| compound | symmetry | case | method | remark | result |
|---|---|---|---|---|---|
| junction between Ga0.75In0.25N and Al0.875In0.125N grown on GaN(0001) | - | - | HSE06 + SOC | - | conduction band lineup (Al0.875In0.125N measured from Ga0.75In0.25N) 1.32 eV; computed energy gap of Ga0.75In0.25N 2.30 eV; computed energy gap of Al0.875In0.125N 4.34 eV |
| SnZn2Se4 | I-4 | calculated at 300 K | r²SCAN+rVV10 | - | phonon frequency at which cumulative κ_lat reaches 50% of the total 39 1/cm; phonon frequency at which cumulative κ_lat reaches 90% of the total 72 1/cm |
| chopinite Mg3(PO4)2 | P21/c | neutral O vacancy, site 4e at 0.44 0.69 0.82, O-rich | r²SCAN | - | unrelaxed formation energy E_f 5.60 eV; total magnetic moment change ΔM 0.0 μB |
| AlPdSc2 | P4/mmm | - | r²SCAN | - | color coordinate L* 75; CIE 1976 a* coordinate -2; CIE b* 6; chroma in the CIE L*a*b* colour space 7 |
| AlGa4As5 | Imm2 | - | GFN1-xTB (tight binding) | without LO-TO splitting | highest optical phonon frequency at Γ 325 1/cm |
| C10H4O2Se4 | P-1 | - | rVV10 | doubtful: the cell isn't fully relaxed | harmonic mean of the directional hole effective masses 2.447 m₀ |
| sulvanite NbCu3Se4 | - | calculated at 600 K | r²SCAN | - | third-order anharmonic force in classically sampled thermal configurations as a percent of the harmonic force 26; percentage share of four-phonon interactions in the scattering of heat-conducting phonons 19; percent of lattice heat conduction due to interband phonon tunneling 4 |
| Ba2GeO2Te2 | P21/m | - | r²SCAN+rVV10 | - | bulk modulus B_0 40 GPa |
| Ta2Ca4O9 | P-3c1 | mobile electrons | r²SCAN + SOC | The electrons are so heavy that they may hop rather than move in bands, which the calculation assumes | 900 K Seebeck coefficient when doped to 1e+18 carriers per cubic centimeter -855 μV/K; 900 K Seebeck coefficient when doped to 1e+19 carriers per cubic centimeter -656 μV/K; 900 K Seebeck coefficient when doped to 1e+20 carriers per cubic centimeter -458 μV/K; 900 K Seebeck coefficient when doped to 1e+21 carriers per cubic centimeter -259 μV/K |
| gillardite (Cu3NiO6H6Cl2) | - | calculated at 300 K | r²SCAN+U | - | phonon frequency at which cumulative κ_lat reaches 50% of the total 58 1/cm; phonon frequency at which cumulative κ_lat reaches 90% of the total 142 1/cm |
| Al2NiCa | Cmcm | - | r²SCAN | - | ε_1 at 633 nm -1.7; absorptive part ε_2 of the complex permittivity for 633 nm light 12 |
| Ba3Bi6GeSe13 | P21/m | - | r²SCAN+rVV10 | - | V/N 29.4 Å^3/atom |
| Sn3InAu10Co2 | Cm | treated as non-magnetic | GGA-PBEsol | - | computed band gap E_g 0.00 eV |
| AgCdF6 | P-1 | - | r²SCAN | - | m_e* 5.20 m₀ |
| LaTi0.5Rh0.5O3 | Pnma | random alloy | r²SCAN+U | - | E_f -3.06 eV/atom |
| V3CoRh6 | P21/m | - | r²SCAN | - | net magnetization 0.009 T; spin polarisation P(E_F) 14 % |
| amorphous In2O3-ZnO-Ga2O3-Al2O3 (molar ratio 21.9:43.8:20.3:14.1) | - | - | r²SCAN+rVV10 | a learned potential made the glass | harmonic specific heat at 100 K 0.201 kJ/(kg K); harmonic specific heat at 150 K 0.295 kJ/(kg K); harmonic specific heat at 200 K 0.369 kJ/(kg K); harmonic specific heat at 250 K 0.425 kJ/(kg K); harmonic specific heat at 300 K 0.466 kJ/(kg K); harmonic specific heat at 400 K 0.520 kJ/(kg K) |
| Ag5AsO4Se | P4/nmm | - | r²SCAN | - | modulus of rigidity (G) 20.1 GPa; Young modulus 54.6 GPa; lateral contraction ratio ν 0.36; volumetric mass density 7.00 g/cc; modulus of hydrostatic compression 64.5 GPa; universal anisotropic index 0.22 |
| Zn4KP3 | R-3m | neutral zinc vacancy (V_{Zn}), Wyckoff 6c, x = 0, y = 0, z = 0.2, zinc-rich | r²SCAN | - | unrelaxed formation energy E_f 1.34 eV; total magnetic moment change ΔM 0.0 μB |
| Nb7Li24SbO32 | R3m | - | HSE | - | magnetization M 0.00 Bohr magnetons per atom |
| Gd2O3 | P-4m2 | - | rigid-ion Morse (force field) | - | E − E(C2/m) 312.9 meV atom⁻¹ |
| ZrHfO4 | P21 | nitrogen substituting for oxygen (N_{O}), on the 2a site, fractional coordinates 0.43, 0.14, 0.37 | HSE | further charges may be stable | transition level ε(+3/+1) measured from the VBM 1.68 eV; transition level ε(+3/+1) measured down from the CBM 4.06 eV; transition level ε(+1/0) measured from the VBM 1.98 eV; transition level ε(+1/0) measured down from the CBM 3.76 eV; transition level ε(0/−1) measured from the VBM 2.18 eV; transition level ε(0/−1) measured down from the CBM 3.56 eV |
| SiSe2 | Ibam | at 6 GPa | SevenNet-l3i5+D3(BJ) (machine-learned potential) | doubtful: it relaxed to a cell whose proportions differ from the given one's by over 8% | lowest zone-center optical phonon frequency (negative if imaginary) 60.84 1/cm |
| Cu3Ta | P-6m2 | - | GGA-PBEsol | - | bulk modulus B_0 162 GPa |